r2SCAN+rVV10 run on monoclinic C6H18Si2Te in C2/c finished: mean Bader basin volume V_Bader of Si = 6.3 Å³, mean Bader basin volume V_Bader of C = 14.6 Å³, mean Bader basin volume V_Bader of H = 7.5 Å³, mean Bader basin volume V_Bader of Te = 51.5 Å³
DFT (r2SCAN) run on Nd5As2O10Cl in C2/m finished: position of the strongest infrared absorption band = 615 1/cm, integrated IR intensity (strongest peak) = 1757 km/mol, total infrared intensity = 13929 km/mol, maximum polar-mode LO frequency ωLO = 767 1/cm
r2SCAN+U+rVV10 run on KCrVCl6 in P-31c finished: VBM offset between the two spin channels = 2.30 eV, onset of opposite-spin states above the bottom of the conduction band = 1.39 eV
DFT (r2SCAN) run on orthorhombic RbMoSbO6 in Ima2 finished: bulk modulus B0 = 88 GPa
r2SCAN+U+rVV10 run on monoclinic Li2Co(CO3)2·4H2O in C2/c finished: splitting between the top valence band and the next same-spin band = 0.00 eV
DFT (r2SCAN) run on trigonal sodium silver iridium chloride NaAgIrCl6 in P-31c finished: electronic density of states N(EF) with SO coupling = 0.42 per eV per atom
DFT (r2SCAN) run on monoclinic lutetium ruthenium oxide Lu2RuO5 in P2_1/c finished: formation energy from the elements = -2.82 eV per atom
hybrid DFT (HSE06) run on orthorhombic plutonium americium oxide PuAmO3 in Pnma (remark: HSE06 closes the semilocal gap, though in our runs on magnetic salts it nearly always widened so narrow a gap, so its electrons may have settled in another state) finished: calculated bandgap Eg for a single spin orientation = 5.64 eV
DFT (r2SCAN) run on BaPt3P2 in C2/m finished: volume = 20.3 Å³/atom
DFT (r2SCAN) run on monoclinic Sr-Au-Sn compound Sr3Au4Sn2 in C2/m finished: ε″ (interband, 0.5 eV) = 49, ε″ (interband, 0.75 eV) = 34, ε″ (interband, 1 eV) = 25, ε″ (interband, 1.25 eV) = 19, ε″ (interband, 1.5 eV) = 19, ε″ (interband, 2 eV) = 15
DFT (r2SCAN) run on monoclinic FrLiCO3 in P2_1/c finished: hull distance = 0.0 meV atom⁻¹, density ρ = 4.98 g/cc, formation energy E_f calculated with spin–orbit coupling (SOC) = -1.943 eV per atom
r2SCAN+U shifted to the HSE06 gap run on orthorhombic gadolinium molybdenum oxide Gd4Mo4O11 in Pbam finished: real part of the refractive index for E ∥ a at 589 nm = 2.80, RI at 589 nm (along b) = 2.68, refractive index for 589 nm light polarised parallel to the c-axis = 2.98